At the r²SCAN+rVV10 level, CsCeS2 in R-3m, no. 166 shows a Cs-projected mean phonon frequency of 61 cm⁻¹, a Ce-projected mean phonon frequency of 112 cm⁻¹ and a S-projected mean phonon frequency of 196 cm⁻¹.
At the r²SCAN level, Hf3Ni2Pd2As4 in Pm, no. 6 shows a bulk resistivity times mean free path along the axis where the product is largest of 287 ×10⁻¹⁶ Ω m².
According to r²SCAN, La5TaN6 in C2/m, no. 12 has a mean atoms-in-molecules (AIM) charge on La of 1.64 e, a mean atoms-in-molecules (AIM) charge on Ta of 2.45 e and a mean atoms-in-molecules (AIM) charge on N of -1.78 e.
At the HSE level, AcRhAsN in P4/nmm, no. 129 shows a computed electronic band gap of 0.0 eV.
At the r²SCAN+rVV10 level, C20H14ClN in P-1 shows a computed electronic band gap of 3.1 eV.
At the r²SCAN+rVV10 level, Cs2CN2 in Immm, no. 71 shows a Cs 5p PDOS per atom integrated over occupied states of 5.9, a cesium 5p band centre (filled states only, valence band top at zero) of -8.42 eV, a C 2p PDOS per atom integrated over occupied states of 2.1, a carbon 2p band centre (filled states only, valence band top at zero) of -4.29 eV, a N 2p PDOS per atom integrated over occupied states of 4.1 and a nitrogen 2p band centre (filled states only, valence band top at zero) of -2.48 eV.
At the LDA level, Cu substituting for In (Cu_In) in In2S3 in R-3c, no. 167 (substitution level 1/12) (remark: doubtful: it includes the strain energy of another functional's geometry) shows a substitutional energy of 2.5 eV.
According to GGA-PBEsol, Cd2Zn3S3Se2 in Imm2, no. 44 (+3% (010) biaxial strain, out-of-plane dimension fixed) has a lowest Γ-point phonon frequency excluding acoustic modes (imaginary reported as negative) of 45.58 cm⁻¹.
According to r²SCAN, Ta3Nb2B6 in Cmmm, no. 65 has an unscreened Drude plasma energy of 5.21 eV, a smallest principal Drude plasma energy ħω_p of 5.03 eV, a lowest plasmon energy of 23.51 eV, a LSPR quality factor −ε′/ε″ (λ = 633 nm) of 0.07, a solar absorptance of an opaque sample of 40 % and a T_lum (film thickness 10 nm) of 25 %.
According to r²SCAN, LaScMoO6 in P312 (remark: signs depend on the cell's orientation) has a 22 component of the linear electro-optic tensor r of 3.58 pm/V and a 41 component of the linear electro-optic tensor r of -1.38 pm/V.
At the r²SCAN+SOC level, p-type carriers in Rb2TeSe2 in Cmc21, no. 36 (remark: The undoped crystal's own electrons and holes change the coefficient by 10 μV/K or more up to 10¹⁹ per cm³ at 900 K, and the second set's often at heavier doping and lower temperature too. Those values hang on the gap, and on giving electrons and holes the same relaxation time. r2SCAN usually makes a gap too narrow. HSE06 gives these bands a gap of 1.41 eV) shows a thermoelectric power at room temperature and a carrier density of 1e+18 cm⁻³ of 585 uV/K, a thermoelectric power at room temperature and a carrier density of 1e+19 cm⁻³ of 388 uV/K, a thermoelectric power at room temperature and a carrier density of 1e+20 cm⁻³ of 206 uV/K and a thermoelectric power at room temperature and a carrier density of 1e+21 cm⁻³ of 66 uV/K.
According to r²SCAN+U, Ag3Ni2PtO6 in C2/m, no. 12 has a computed electronic band gap of 0.0 eV.
At the r²SCAN level, BaPtSi3 in I4mm (-4.5% biaxial strain in the (001) plane, other dimensions held) shows an avg. NN distance rNN of 2.578 Å, a shortest center-to-vertex distance in the Pt coordination polyhedron of 2.401 Å and a maximum first-shell Pt–neighbour separation r_max of 2.525 Å.
According to r²SCAN, Ag2AlS3 in Imm2, no. 44 has an Ag 4d PDOS per atom integrated over occupied states of 9.7, a DOS-weighted average of E − EF over occupied Ag 4d states of -3.36 eV, an Al 3p PDOS per atom integrated over occupied states of 1.6, a S 3p PDOS per atom integrated over occupied states of 4.8 and a DOS-weighted average of E − EF over occupied S 3p states of -2.95 eV.
According to r²SCAN, CaMgPt in Pnma, no. 62 has an axial strain εa (%) at a volume strain of 1% of 0.35, a percent change in lattice parameter b per 1% change in volume of 0.32 and a Δc/c0 in percent at a ΔV/V0 of 1% of 0.32.
According to r²SCAN, BiSc2IrO8 in Cmmm, no. 65 has a F_vib including zero-point energy at 50 K of 67 meV/atom, a F_vib including zero-point energy at 100 K of 66 meV/atom, a F_vib including zero-point energy at 200 K of 58 meV/atom, a F_vib including zero-point energy at 298 K of 43 meV/atom, a F_vib including zero-point energy at 600 K of -40 meV/atom and a F_vib including zero-point energy at 1000 K of -205 meV/atom.
At the r²SCAN level, Hf4C2SbS in P-6m2, no. 187 shows an imaginary part of the dielectric constant due to interband transitions at 0.5 eV of 43, an imaginary part of the dielectric constant due to interband transitions at 0.75 eV of 40, an imaginary part of the dielectric constant due to interband transitions at 1 eV of 34, an imaginary part of the dielectric constant due to interband transitions at 1.25 eV of 29, an imaginary part of the dielectric constant due to interband transitions at 1.5 eV of 27 and an imaginary part of the dielectric constant due to interband transitions at 2 eV of 15.
At the r²SCAN+U level, NaCaMgCrSi4O12 in C2 shows an effective density of states in the valence band at room temperature of 9.2e+20 per cm³, a separation of the two highest valence bands in the VBM spin channel of 0.06 eV and an E_VBM − E_VBM(opposite spin) of 0.82 eV.
At the GGA-PBEsol level, Ta3VN5 in Cm, no. 8 shows a density of states N(E) averaged over approximately EF ± 0.2 eV of 0.301 states/eV per atom.
At the HSE level, a randomly substituted solid solution of LaV0.25Sc0.75O3 in Pnma, no. 62 shows a computed electronic band gap of 3.0 eV.
According to r²SCAN, Ga2S2Se in I41md, no. 109 has a lowest Γ-point phonon frequency excluding acoustic modes (imaginary reported as negative) of 58.56 cm⁻¹, a Tr(κL)/3 at room temperature of 4.556 W/mK, a phonon thermal conductivity κph in the plane normal to c at room temperature of 4.689 W/mK, a lattice thermal conductivity in the c direction at room temperature of 4.288 W/mK and an isotropic average of the lattice thermal conductivity tensor at room temperature in the absence of isotopic disorder of 4.625 W/mK.
At the r²SCAN level, Fe3Co2Al in P4/mmm shows a volumetric mass density of 7.51 g cm⁻³, a ΔE vs. competing phases of 32 meV/atom, an atomisation energy per atom of 4.74 eV atom⁻¹ and a D(EF) of 0.42 per eV per atom.
At the r²SCAN level, FePt5P in P4/mmm, no. 123 shows a largest sphere-integrated spin magnetic moment of 3.69 Bohr magnetons.
According to GGA-PBE, chalcopyrite CuAlSe2 in I-42d, no. 122 has a formation enthalpy of -0.6 eV atom⁻¹.